Computed values

Task: estimate the PBEsol result for tetragonal LuYRu$_{2}$Si$_{2}$ (P4mm).
Answer: heat of formation -0.84 eV atom⁻¹

Task: estimate the r²SCAN+rVV10 result for C4H4FN3O (P21/c).
Answer: heat of formation -0.43 eV atom⁻¹

Task: estimate the HSE06 result for orthorhombic Nb$_{5}$Ru (Cmmm).
Answer: heat of formation -0.22 eV atom⁻¹

Task: estimate the HSE06+D3 result for triclinic HfOsWSe$_{6}$ (P1).
Answer: heat of formation -0.76 eV atom⁻¹

Task: estimate the r2SCAN result for tetragonal MgCo$_{2}$Ga (P4/mmm).
Answer: heat of formation 0.01 eV atom⁻¹

Task: estimate the r2SCAN result for trigonal ordered In$_{0.5}$Ga$_{2.5}$N$_{2}$ (P3m1).
Answer: heat of formation -0.50 eV atom⁻¹

Task: estimate the r2SCAN result for trigonal Zr$_{16}$N$_{17}$ (P-3m1).
Answer: heat of formation -1.85 eV atom⁻¹

Q: What does r2SCAN give for tetragonal LaCuOS (P4/nmm)?
A: The heat of formation is -2.28 eV atom⁻¹.

Q: What does B3LYP give for cubic SrF$_{2}$?
A: The heat of formation is -4.26 eV atom⁻¹.
As measured, it has a formation enthalpy of -289 kcal/mol (298 K).

Task: estimate the PBEsol result for orthorhombic La$_{3}$NbO$_{7}$ (Cmcm).
Answer: heat of formation -3.36 eV atom⁻¹

Task: estimate the r2SCAN result for Ti6ZnBi (Pm-3).
Answer: heat of formation -0.12 eV atom⁻¹

Task: estimate the LDA result for monoclinic Mn$_{3}$Pd$_{4}$ (C2/m) (remark: not the ground state; doubtful: it includes the strain energy of another functional's geometry).
Answer: heat of formation 0.23 eV atom⁻¹

Q: What does r2SCAN give for tetragonal ZnIn$_{14}$Sn (P4/mmm)?
A: The heat of formation is 0.04 eV atom⁻¹.

Q: What does r2SCAN give for Ir5InGa4 (P4/mmm)?
A: The heat of formation is -0.39 eV atom⁻¹.

Q: What does HSE06 give for BaIrGa6 (P4/mmm) (remark: doubtful: it includes the strain energy of another functional's geometry)?
A: The heat of formation is -0.50 eV atom⁻¹.

Task: estimate the HSE06 result for Cs2GeP2 (Ibam).
Answer: heat of formation -0.44 eV atom⁻¹

Q: What does PET-MAD-S 1.6 (machine-learned potential) give for trigonal ordered Hg$_{0.375}$Cd$_{0.625}$S$_{0.875}$Se$_{0.125}$ (P3m1)?
A: The heat of formation is -0.59 eV atom⁻¹.

Q: What does r2SCAN give for Ho3FeO6 (R-3)?
A: The heat of formation is -3.36 eV atom⁻¹.

Q: What does LDA give for BiSb3S4Te2 (Cm) (remark: doubtful: it includes the strain energy of another functional's geometry)?
A: The heat of formation is -0.29 eV atom⁻¹.

Task: estimate the SevenNet-0+D3(BJ) (machine-learned potential) result for monoclinic MgHfSiO$_{5}$ (C2/c).
Answer: heat of formation -3.12 eV atom⁻¹

Task: estimate the r2SCAN result for rhombohedral Li$_{4}$SmEr$_{3}$Se$_{8}$ (R-3m).
Answer: heat of formation -1.95 eV atom⁻¹

Task: estimate the r2SCAN result for monoclinic MgV$_{2}$S$_{2}$O$_{4}$ (C2/m).
Answer: heat of formation -2.05 eV atom⁻¹

Task: estimate the r2SCAN result for cubic Nd$_{3}$Au$_{3}$As$_{4}$ (I-43d).
Answer: heat of formation -0.99 eV atom⁻¹

Q: What does PBEsol give for CsTaN2O8 (C2/m)?
A: The heat of formation is -1.06 eV atom⁻¹.